r2SCAN with HSE06 band edges gives lithium at the strontium position (LiSr) in alpha-strontium cyanamide (remark: further charges may be stable) a ZPL of the conduction-band-to-defect transition (initial charge state 0) of 3.48 eV, a reorganization energy for electron capture by the q = 0 defect of 0.87 eV, a mean phonon energy ħω for electron capture at q = 0 of 55 meV, a HR factor S, lower limit (e⁻ capture, charge state 0) of 15.8, a configuration-coordinate crossing-point barrier for electron capture by the 0 charge state of 1.96 eV and an emission peak energy for radiative electron capture in charge state 0 of 2.61 eV.
r2SCAN+rVV10 with HSE06 band edges gives chlorine at the sulfur position (ClS) in anorpiment (arsenic(III) sulfide) (on the 2i (0.31, 0.78, 0.62) site) a zero-phonon transition energy for hole capture by the q = -1 defect of 1.44 eV and a classical hole capture barrier (q = -1) of 0.06 eV.
r2SCAN with HSE06 band edges gives the tantalum vacancy (VTa) in Li8TaNb7O24 [R3] (remark: further charges may be stable) a zero-phonon transition energy for hole capture by the q = -1 defect of 2.58 eV and an E_rel (h⁺ capture at q = -1) of 1.84 eV.
r2SCAN with HSE06 band edges predicts that the oxygen vacancy (VO) in fergusonite lutetium niobate (8f site at (0.25, 0.03, 0.79)) has a zero-phonon transition energy for hole capture by the q = +1 defect of 3.35 eV, an E_rel (h⁺ capture at q = +1) of 1.17 eV, an average phonon energy for hole capture in charge state +1 of 49 meV, a lower bound to the Huang-Rhys S factor for hole capture at a centre in charge state +1 of 24.0 and a PL peak position for radiative hole capture by the +1 charge state of 2.18 eV.
r2SCAN with HSE06 band edges gives the oxygen vacancy (VO) in Mg2Pt3O8 [C2/m] (on the 4i (0.1, 0, 0.36) site) (remark: further charges may be stable) a zero-phonon transition energy for hole capture by the q = -1 defect of 2.19 eV, an E_rel (h⁺ capture at q = -1) of 0.42 eV, an average phonon energy for hole capture in charge state -1 of 51 meV, a lower bound to the Huang-Rhys S factor for hole capture at a centre in charge state -1 of 8.3, a classical hole capture barrier (q = -1) of 1.88 eV and a PL peak position for radiative hole capture by the -1 charge state of 1.77 eV.
r2SCAN+rVV10 with HSE06 band edges gives fluorine at the selenium position (FSe) in CdGaSbSe [R3m] a ZPL of the conduction-band-to-defect transition (initial charge state 0) of 0.50 eV, a mean phonon energy ħω for electron capture at q = 0 of 7 meV and a configuration-coordinate crossing-point barrier for electron capture by the 0 charge state of 0.01 eV.
r2SCAN with HSE06 band edges predicts that an oxygen-on-fluorine antisite (O_F) in Ba5V3O12F [P6_3/m] has a ZPL of the conduction-band-to-defect transition (initial charge state 0) of 3.08 eV, a reorganization energy for electron capture by the q = 0 defect of 1.14 eV, a mean phonon energy ħω for electron capture at q = 0 of 32 meV, a HR factor S, lower limit (e⁻ capture, charge state 0) of 36.0 and an emission peak energy for radiative electron capture in charge state 0 of 1.93 eV.
r2SCAN with HSE06 band edges gives chlorine at the sulfur position (ClS) in SrB2S4 [P2_1/c] (at (0.27, 0.01, 0.86) on a 4e lattice site) (remark: further charges may be stable) a zero-phonon transition energy for hole capture by the q = -1 defect of 1.99 eV, an E_rel (h⁺ capture at q = -1) of 1.21 eV, an average phonon energy for hole capture in charge state -1 of 41 meV, a classical hole capture barrier (q = -1) of 0.13 eV, a PL peak position for radiative hole capture by the -1 charge state of 0.79 eV and a luminescence band width at 300 K for capture of a hole by the defect with charge -1 of 0.64 eV.
r2SCAN with HSE06 band edges predicts that the titanium interstitial (Ti_i) in GaAs (gallium(III) arsenide) (remark: further charges may be stable) has a ZPL of the conduction-band-to-defect transition (initial charge state +2) of 0.91 eV, a reorganization energy for electron capture by the q = +2 defect of 0.11 eV, a mean phonon energy ħω for electron capture at q = +2 of 25 meV, a HR factor S, lower limit (e⁻ capture, charge state +2) of 4.3, a configuration-coordinate crossing-point barrier for electron capture by the +2 charge state of 1.48 eV and an emission peak energy for radiative electron capture in charge state +2 of 0.80 eV.
r2SCAN with HSE06 band edges predicts that the fluorine vacancy (VF) in RhF3 (rhodium trifluoride) [R-3c] has a zero-phonon transition energy for hole capture by the q = -1 defect of 1.95 eV, an E_rel (h⁺ capture at q = -1) of 0.32 eV, an average phonon energy for hole capture in charge state -1 of 17 meV, a lower bound to the Huang-Rhys S factor for hole capture at a centre in charge state -1 of 18.6, a classical hole capture barrier (q = -1) of 2.04 eV and a PL peak position for radiative hole capture by the -1 charge state of 1.62 eV.
r2SCAN+rVV10 with HSE06 band edges predicts that fluorine at the selenium position (FSe) in Cd2ZnSe2S [Cmc2_1] has a zero-phonon transition energy for hole capture by the q = -1 defect of 1.37 eV, an E_rel (h⁺ capture at q = -1) of 0.71 eV, an average phonon energy for hole capture in charge state -1 of 17 meV, a lower bound to the Huang-Rhys S factor for hole capture at a centre in charge state -1 of 42.7, a classical hole capture barrier (q = -1) of 0.15 eV and a PL peak position for radiative hole capture by the -1 charge state of 0.66 eV.
r2SCAN with HSE06 band edges predicts that an oxygen-on-silicon antisite (OSi) in Ca3SiO [Imma] (remark: further charges may be stable) has a zero-phonon transition energy for hole capture by the q = 0 defect of 0.33 eV, an E_rel (h⁺ capture at q = 0) of 0.28 eV, an average phonon energy for hole capture in charge state 0 of 37 meV, a lower bound to the Huang-Rhys S factor for hole capture at a centre in charge state 0 of 7.6 and a classical hole capture barrier (q = 0) of 0.00 eV.